{"compound": "Sc3Rh4In", "space_group": "R-3m", "method": "DFT (r2SCAN)", "energy above hull [meV/atom]": 12, "cohesive energy [eV/atom]": 5.53, "states at Fermi level [per eV per atom]": 0.20, "unenhanced Sommerfeld coefficient [mJ/(mol K²)]": 3.84, "density [g/cm³]": 8.36}
{"compound": "tetragonal Ti2VNi", "space_group": "P4/mmm", "method": "DFT (r2SCAN)", "energy above hull [meV/atom]": 13, "cohesive energy [eV/atom]": 4.88, "states at Fermi level [per eV per atom]": 1.02, "unenhanced Sommerfeld coefficient [mJ/(mol K²)]": 9.60, "density [g/cm³]": 5.93}
{"compound": "Mn3IrGe", "space_group": "P213", "method": "DFT (r2SCAN)", "energy above hull [meV/atom]": 0.0, "cohesive energy [eV/atom]": 4.47, "states at Fermi level [per eV per atom]": 0.47, "unenhanced Sommerfeld coefficient [mJ/(mol K²)]": 5.55, "density [g/cm³]": 9.76, "formation energy with spin-orbit coupling [eV/atom]": -0.329}
{"compound": "orthorhombic SrAuIn4", "space_group": "Pmma", "method": "DFT (r2SCAN)", "energy above hull [meV/atom]": 91, "cohesive energy [eV/atom]": 2.86, "states at Fermi level [per eV per atom]": 0.42, "unenhanced Sommerfeld coefficient [mJ/(mol K²)]": 5.88, "density [g/cm³]": 7.83, "formation energy with spin-orbit coupling [eV/atom]": -0.396}
{"compound": "Fe2TiGa", "space_group": "Fm-3m", "method": "DFT (r2SCAN)", "energy above hull [meV/atom]": 103, "cohesive energy [eV/atom]": 4.40, "states at Fermi level [per eV per atom]": 1.41, "unenhanced Sommerfeld coefficient [mJ/(mol K²)]": 13.28, "density [g/cm³]": 7.19}
{"compound": "trigonal Sr6IrAg", "space_group": "P-31c", "method": "DFT (r2SCAN)", "energy above hull [meV/atom]": 31, "cohesive energy [eV/atom]": 2.77, "states at Fermi level [per eV per atom]": 0.66, "unenhanced Sommerfeld coefficient [mJ/(mol K²)]": 12.40, "density [g/cm³]": 3.86, "formation energy with spin-orbit coupling [eV/atom]": -0.154}
{"compound": "tetragonal SrLaMnO4", "space_group": "I4mm", "method": "r2SCAN+U", "energy above hull [meV/atom]": 1, "states at Fermi level [per eV per atom]": 0.14, "unenhanced Sommerfeld coefficient [mJ/(mol K²)]": 2.38, "density [g/cm³]": 6.07}
{"compound": "hexagonal Ta4GaC3", "space_group": "P63/mmc", "method": "DFT (r2SCAN)", "energy above hull [meV/atom]": 0.0, "cohesive energy [eV/atom]": 7.85, "states at Fermi level [per eV per atom]": 0.30, "unenhanced Sommerfeld coefficient [mJ/(mol K²)]": 5.68, "density [g/cm³]": 13.58, "formation energy with spin-orbit coupling [eV/atom]": -0.656}
{"compound": "trigonal ScMgPd2Al2", "space_group": "P-3m1", "method": "DFT (r2SCAN)", "energy above hull [meV/atom]": 82, "cohesive energy [eV/atom]": 4.24, "states at Fermi level [per eV per atom]": 0.47, "unenhanced Sommerfeld coefficient [mJ/(mol K²)]": 6.66, "density [g/cm³]": 5.54}
{"compound": "trigonal CsNb6S8", "space_group": "P-3", "method": "DFT (r2SCAN)", "energy above hull [meV/atom]": 0.0, "cohesive energy [eV/atom]": 5.55, "states at Fermi level [per eV per atom]": 0.14, "unenhanced Sommerfeld coefficient [mJ/(mol K²)]": 4.8, "density [g/cm³]": 5.55}
{"compound": "monoclinic Y4CoBi", "space_group": "P21/c", "method": "DFT (r2SCAN)", "energy above hull [meV/atom]": 54, "cohesive energy [eV/atom]": 4.31, "states at Fermi level [per eV per atom]": 0.41, "unenhanced Sommerfeld coefficient [mJ/(mol K²)]": 5.76, "density [g/cm³]": 6.35, "formation energy with spin-orbit coupling [eV/atom]": -0.379}
{"compound": "Ra2LaIrO6", "space_group": "Fm-3m", "method": "DFT (r2SCAN)", "energy above hull [meV/atom]": 0.0, "cohesive energy [eV/atom]": 5.59, "states at Fermi level [per eV per atom]": 0.33, "unenhanced Sommerfeld coefficient [mJ/(mol K²)]": 7.8, "density [g/cm³]": 9.01, "formation energy with spin-orbit coupling [eV/atom]": -2.500}
{"compound": "tetragonal Ba2Au3Sn4Bi", "space_group": "P-4m2", "method": "DFT (r2SCAN)", "energy above hull [meV/atom]": 56, "cohesive energy [eV/atom]": 3.51, "states at Fermi level [per eV per atom]": 0.34, "unenhanced Sommerfeld coefficient [mJ/(mol K²)]": 8.0, "density [g/cm³]": 9.14, "formation energy with spin-orbit coupling [eV/atom]": -0.547}
{"compound": "hexagonal MgTi3", "space_group": "P-6m2", "method": "DFT (r2SCAN)", "energy above hull [meV/atom]": 103, "cohesive energy [eV/atom]": 3.84, "states at Fermi level [per eV per atom]": 0.87, "unenhanced Sommerfeld coefficient [mJ/(mol K²)]": 8.24, "density [g/cm³]": 3.78}
{"compound": "MgZrIrPt", "space_group": "F-43m", "method": "DFT (r2SCAN)", "energy above hull [meV/atom]": 55, "cohesive energy [eV/atom]": 5.95, "states at Fermi level [per eV per atom]": 0.47, "unenhanced Sommerfeld coefficient [mJ/(mol K²)]": 4.40, "density [g/cm³]": 12.42, "formation energy with spin-orbit coupling [eV/atom]": -0.871}
{"compound": "CoAuSn4", "space_group": "P4/mmm", "method": "DFT (r2SCAN)", "energy above hull [meV/atom]": 69, "cohesive energy [eV/atom]": 3.51, "states at Fermi level [per eV per atom]": 0.39, "unenhanced Sommerfeld coefficient [mJ/(mol K²)]": 5.46, "density [g/cm³]": 9.09, "formation energy with spin-orbit coupling [eV/atom]": 0.017}